Calculated properties

P4₂/mnm FeGa₃(111) deposited on R3̄m KErTe₂(0001) was studied in r2SCAN+rVV10 with HSE06 band edges (remark: 4f levels left out), where its valence offset (film less substrate) equals 0.09 eV and its conduction offset (film less substrate) equals -0.63 eV.
P3̄m1 ZrSe₂(0001) deposited on I4̄2d AgGaS₂(110) was studied in r2SCAN+rVV10 with HSE06 band edges, where its valence offset (film less substrate) equals 0.701 eV and its conduction offset (film less substrate) equals -0.724 eV.
R3̄m KDyS₂(101̄4) deposited on R3m GeTe(112̄0) was studied in r2SCAN+rVV10 with HSE06 band edges (remark: 4f levels left out), where its valence offset (film less substrate) equals -1.50 eV and its conduction offset (film less substrate) equals 0.95 eV.
Within r2SCAN+rVV10 with HSE06 band edges, Fm3̄m BaO(100) deposited on P6₃/mmc CuScO₂(112̄0) is found to have a valence offset (film less substrate) of -0.892 eV and a conduction offset (film less substrate) of -1.32 eV.
Within r2SCAN+rVV10 with HSE06 band edges, R32 Ga₇Te₁₀(011̄2) deposited on F4̄3m ZnSe(110) is found to have a valence offset (film less substrate) of 0.826 eV and a conduction offset (film less substrate) of -0.0285 eV.
Within r2SCAN+rVV10 with HSE06 band edges, Pbam Pb₃O₄(100) deposited on P2₁/m HfS₃(001) is found to have a valence offset (film less substrate) of 0.51 eV and a conduction offset (film less substrate) of 0.31 eV.
Fd3̄m Si(110) deposited on R3̄m CaCN₂(011̄2), fit 2 was studied in r2SCAN+rVV10 with HSE06 band edges, where its valence offset (film less substrate) equals 3.38 eV and its conduction offset (film less substrate) equals -0.356 eV.
I4̄2d CuInS₂(103) deposited on I4̄2d AgGaS₂(103), fit 2 was studied in HSE06 (remark: not checked against measurements), where its valence offset (film less substrate) equals 0.55 eV and its conduction offset (film less substrate) equals -0.54 eV.